{"formula": "NaLi2GaSb2", "sg": "Pmc2_1", "xc": "r2SCAN", "unit cell volume (Z = 2) [Å³]": 273.6}
{"formula": "TiFeP", "sg": "P-62m", "xc": "PBEsol", "unit cell volume (9 atoms) [Å³]": 106.7}